DFT results

Within r2SCAN with spin–orbit coupling, BiCr(PO4)2 (space group P-3m1) is found to have a m_L(Cr) with spins along the a direction of -0.034 μB.
Within r2SCAN, YAu2(SO4)4 (space group C2/m) is found to have an electron effective mass along the b axis of 2.7 m₀ and an effective mass of electrons at an angle of 3° to the crystallographic c axis of 8.1 m₀.
TlRuBrCl6 (space group P1) was studied in r2SCAN+rVV10, where its energy above the convex hull equals 84 meV/atom, its energy of cohesion equals 2.77 eV atom⁻¹, its ρ_calc equals 3.79 g cm⁻³ and its ΔE_f with SOC equals -0.702 eV atom⁻¹.
Within r2SCAN, SrPd3Si (space group Imma) is found to have an ε_2 at 0.5 eV excluding the intraband (Drude) term of 31, an ε_2 at 0.75 eV excluding the intraband (Drude) term of 22, an ε_2 at 1 eV excluding the intraband (Drude) term of 22, an ε_2 at 1.25 eV excluding the intraband (Drude) term of 17, an ε_2 at 1.5 eV excluding the intraband (Drude) term of 13 and an ε_2 at 2 eV excluding the intraband (Drude) term of 19.
Nb4CoPt3 (space group Pmm2) was studied in r2SCAN, where its binding energy per atom relative to free atoms (SOC included) equals 6.18 eV atom⁻¹.
SeO (space group P1) was studied in r2SCAN+rVV10, where its V/N equals 17.5 Å^3/atom.
Within PET-OMat-S (machine-learned potential), Sc2CoNiZn2 (space group Pmna) is found to have a heat of formation of -0.37 eV atom⁻¹.
Within LDA, CsRbAs2F8 (space group C2) (remark: doubtful) is found to have a reciprocal of the direction-averaged inverse hole effective mass of 5.338 m₀.
RbAuC2 (space group P4/mmm) (-3% uniaxial strain along [001]) was studied in r2SCAN, where its lowest zone-center optical phonon frequency (negative if imaginary) equals 32.30 1/cm, its average ε_∞ equals 4.095, its orientationally averaged refractive index in the long-wavelength limit equals 2.024 and its refractive index difference n_e − n_o equals 1.004.
Within r2SCAN+rVV10, the (0001) surface plane of La3ZnN (space group R-3c) (outermost layer half a layer of N, subsurface La3Zn) is found to have a work function of 3.09 eV.
Within PET-OMat-S (machine-learned potential), PtNi4Al5 (space group P4/mmm) (remark: without LO-TO splitting) is found to have a highest optical phonon frequency at Γ of 352 1/cm.
Within r2SCAN, a complex of chlorine on the oxygen site and silicon on the zirconium site in monoclinic zirconium dioxide is found to have a (−/+) defect level above the top of the valence band of 4.10 eV.
Within r2SCAN, YbBi2O4Br (space group P4/mmm) (for T = 600 K) is found to have a median speed of the phonons responsible for heat conduction along the easiest heat-flow direction of 2.0 km/s and a median τ of heat-carrying phonons along the κ_max direction of 5.9 ps.
The Ni(2p) photoemission peak of nickel monosilicide (space group Pmmn) (reference: NiAl, in space group 221) was studied in r2SCAN, where its Fermi-level-referenced binding energy (BE) equals 853.60 eV, its binding energy shift ΔE_B equals 0.80 eV, its initial-state core-level shift equals 0.75 eV and its screening contribution to the core-level shift equals 0.05 eV.
Within r2SCAN+U, YbPuO4 (space group R-3m) is found to have an energy above the convex hull of 0.0 meV/atom and a ρ_calc of 10.79 g cm⁻³.
Within r2SCAN, La4IrGa12 (space group Im-3m) (remark: metallic, and in good metals electrons carry most of the heat) is found to have a B/G of 1.43, a longitudinal sound velocity v_L of 4.47 km/s, a v_t of 2.69 km/s, an average acoustic velocity of 2.97 km/s, a Θ_D of 323 K and a κ_L,min of 0.73 W/mK.